Computed values

Task: estimate the r²SCAN+U result for Bi3MnO6 in Cmc21.
Answer: magnetisation 0.31 T

Task: estimate the r²SCAN+rVV10 result for Eu$_4$Bi$_2$O in No. 139.
Answer: magnetisation 1.61 T and spin polarisation at Fermi level 100 %

Task: estimate the r2SCAN result for ThPuO$_4$ in No. 166.
Answer: magnetisation 0.56 T

Q: What does r2SCAN give for Cu$_3$RuO$_6$ in No. 148?
A: The magnetisation is 0.12 T and the spin polarisation at Fermi level is -93 %.